Computed values

Rb2HgUCl6 (space group P21/m) by r2SCAN+rVV10 → hull distance 78 meV per atom, E_coh 3.64 eV atom⁻¹, ρ_calc 4.03 g cm⁻³, ΔHf (incl. SOC) -2.000 eV atom⁻¹
Mn3Sb2O4Br4 (space group Cmce) by r2SCAN+U+rVV10 → hull distance 23 meV per atom, ρ_calc 4.46 g cm⁻³, ΔHf (incl. SOC) -1.460 eV atom⁻¹
C10H10Br6N2O2U (space group P-1, No. 2) by r2SCAN+rVV10 → hull distance 193 meV per atom, E_coh 4.69 eV atom⁻¹, ρ_calc 3.13 g cm⁻³, ΔHf (incl. SOC) -0.482 eV atom⁻¹
KIn2GaBr4 (space group P2/m, No. 10) by r2SCAN+rVV10 → hull distance 115 meV per atom, E_coh 2.83 eV atom⁻¹, ρ_calc 4.04 g cm⁻³
KNa2GaI4 (space group P2/m) by r2SCAN+rVV10 → hull distance 61 meV per atom, E_coh 2.72 eV atom⁻¹, ρ_calc 3.84 g cm⁻³, ΔHf (incl. SOC) -1.197 eV atom⁻¹
TaVF6 (space group R-3m, No. 166) by r2SCAN+U → hull distance 82 meV per atom, ρ_calc 4.37 g cm⁻³, ΔHf (incl. SOC) -3.164 eV atom⁻¹
AgRhS2 (space group R3m, No. 160) by r2SCAN meta-GGA → hull distance 38 meV per atom, E_coh 3.98 eV atom⁻¹, ρ_calc 6.28 g cm⁻³
C11H8Cl3HgN3O (space group P-1, No. 2) by r2SCAN+rVV10 → hull distance 275 meV per atom, E_coh 4.82 eV atom⁻¹, ρ_calc 2.62 g cm⁻³, ΔHf (incl. SOC) -0.171 eV atom⁻¹